Li₃PuO₄ [I4/mmm, #139] | r²SCAN (remark: other calculations of this phase find no net moment) | net moment per formula unit 3.00 μB
NiAs-type CrTe [P63/mmc] | GGA-PBE | magnetic moment per formula unit 3.49 μB
UFe₂In [Fm3̄m, #225] | r2SCAN+SOC (remark: doubtful; another spin order may be lower) | total spin moment 1.56 μB/formula unit
Li₂MgPb [F4̄3m, #216] | r²SCAN | total spin moment per formula unit 0.00 μB
Y₂WC₂Se₂ [I4/mmm, #139] | r²SCAN | total magnetic moment 0.00 μB per formula unit
TlHCO₂ [C2/c, #15] | r²SCAN | total spin moment 0.00 μB per formula unit
Cu₂NiCo [P4/mmm, #123] | LDA (remark: another spin order may be lower) | total spin moment 2.10 μB/formula unit
CsInSi2S6 [I4/mcm] | r2SCAN+rVV10 | total magnetic moment 0.00 μB/formula unit
LuAcPt [I4/mmm, #139] | r²SCAN | total magnetic moment 0.00 μB/formula unit
CsTl₇ [R3̄m, #166] | r²SCAN | total magnetic moment 0.00 μB per formula unit
Sr2AgAlAs2Se [R3m] | HSE | magnetic moment 0.00 μB per formula unit
Ti₄CrAlN₂ [P6̄m2, #187] | HSE (remark: another spin order may be lower) | magnetic moment per formula unit 3.39 μB
delafossite CuFeO₂ [R3̄m, #166] | HSE (remark: other calculations of this phase find no net moment) | net magnetic moment per f.u. 4.99 Bohr magnetons
TaFe₄Al₃ [P4/mmm, #123] | r²SCAN | magnetic moment 0.00 μB per formula unit
LaAsSe₃ [Pna2₁, #33] | r²SCAN | magnetic moment per formula unit 0.00 μB
RaSnF6 [R-3] | r²SCAN | magnetic moment 0.00 μB per formula unit
NiHfF₆ [R3̄, #148] | r2SCAN+U | magnetic moment 0.00 μB per formula unit
InVO4 [P-1] | r²SCAN | magnetic moment per formula unit 0.00 μB
TlNdS₂ [R3̄m, #166] | r2SCAN+rVV10 (remark: 4f moments left out) | magnetic moment 0.00 μB per formula unit
stannite-type Ag₂ZnSnS₄ | GGA-PBE | total spin moment 0.00 μB per formula unit
KTiS₂ [R3̄m, #166] | GGA-PBE (remark: other calculations of this phase find no net moment) | total magnetic moment per formula unit 0.96 μB
Fe₄Br₂Cl₁₃ [P1̄, #2] | r2SCAN+rVV10 | magnetic moment 0.00 μB per formula unit
PtIn₂I₆ [Fm3̄m, #225] | r2SCAN+rVV10 | magnetic moment 0.00 μB per formula unit
CuTi₂N₃ [R3̄m, #166] | r²SCAN | net magnetic moment per f.u. 0.00 Bohr magnetons
MnFe₅Sn₂ [Amm2, #38] | GGA-PBEsol (remark: another spin order may be lower) | magnetic moment per formula unit 12.87 μB
Pr₂Cd₃Sb₄ [Pc, #7] | r2SCAN+rVV10 (remark: 4f moments left out) | magnetic moment 0.00 μB per formula unit
AgPS [Pnma] | r2SCAN+rVV10 | total magnetic moment 0.00 μB/formula unit
CoRh [P4/nmm, #129] | GGA-PBEsol (remark: other calculations of this phase find no net moment) | total spin moment 1.69 μB/formula unit
GaAl₃N₄ [Pmn2₁, #31] | r²SCAN | net moment per formula unit 0.00 μB
Y₂Co₁₅Zn₂ [R3̄m, #166] | r²SCAN | magnetic moment 25.11 μB per formula unit
TlAuTe₄ [P2/c, #13] | r2SCAN+rVV10 | magnetic moment 0.00 μB/formula unit
FeS₂I [C2/m, #12] | SOGGA | total magnetic moment 0.00 μB per formula unit